Formula	Symmetry	Case	Functional	Remark	Result
F6 K2 La1 Na1	P2$_{1}$/c, #14	-	r²SCAN	-	average Bader volume of K 19.8 Å3; average Bader volume of Na 8.2 Å3; average Bader volume of La 18.9 Å3; average Bader volume of F 18.2 Å3
Ni1 Rh5	P4/mmm, #123	-	GGA-PBEsol	without LO-TO splitting	maximum zone-center phonon frequency (no LO-TO splitting) 258 1/cm
SnInBiTe4	-	sheet	DFT-LDA	doubtful	EA 5.1 eV
ordered ZnSe$_{0.5}$S$_{0.25}$Te$_{0.25}$	I$\bar{4}$2m, #121	-	GGA-PBEsol	-	bulk modulus B$_{0}$ 65 GPa
SCGO (SrGa$_{3}$Cr$_{9}$O$_{19}$)	-	-	HSE	-	calculated lowest direct bandgap 3.73 eV
SrRh2	Fd-3m	-	r²SCAN	-	largest local moment 0.29 μB; volume magnetization μ$_{0M}$ 0.11 T; abs(P(E$_{F}$)) 34 %; energy of the lowest non-ferromagnetic order relative to the ferromagnetic state 9 meV per magnetic atom
Ni1 P1 Pt1	P2$_{1}$/m, #11	-	r²SCAN	-	bare conduction-electron plasma energy E$_{p}$ 5.15 eV; lowest of the three principal unscreened plasma energies 4.37 eV; energy of the lowest-lying plasmon 21.37 eV; −Re(ε)/Im(ε) at a wavelength of 633 nm 0.19; solar absorptance α$_{s}$ (opaque) 40 %; light transmittance τ$_{v}$ of a 10 nm layer 31 %
Ge2 Hg1 Ni1 Y1	I$\bar{4}$m2, #119	ε$_{biax}$ = +0.75% in the (001) plane	HSE	-	atomic volume 19 A^3/atom